DFT (r2SCAN) run on NiRuIr2 in I4/mmm finished: magnetic moment = 0.00 μB/formula unit
r2SCAN+rVV10 run on AlBa2TlS4 in #62 finished: total spin moment per formula unit = 0.00 μB
DFT-PBE run on NdFeO3 (neodymium orthoferrite) in #221 (remark: not the ground state) finished: total spin moment = 6.03 μB/formula unit
r2SCAN+rVV10 run on CoNa9Ge6O18 in #161 finished: total magnetic moment per formula unit = 0.00 μB
DFT (r2SCAN) run on Rh2AsO6 in #136 finished: total magnetic moment per formula unit = 0.98 μB
DFT-PBEsol run on Th2SbTe5 in #38 finished: magnetic moment = 0.00 μB/formula unit
DFT-PBEsol run on Ta3Mn8Hg in P3m1 (remark: another spin order may be lower) finished: total spin moment = 0.79 μB per formula unit
DFT (r2SCAN) run on Cu11O16As2 in #2 finished: net moment per formula unit = 1.00 μB
DFT (r2SCAN) run on Al3AgTe5 in #5 finished: total magnetic moment = 0.00 μB per formula unit
r2SCAN+U+rVV10 run on W2Mn3Br12 in #12 finished: total magnetic moment = 21.00 μB per formula unit
DFT-PBE run on Sc5Al2Si in Cmcm finished: magnetic moment = 0.00 μB/formula unit
DFT (r2SCAN) run on AlZnNi2 in #225 finished: magnetic moment = 0.00 μB per formula unit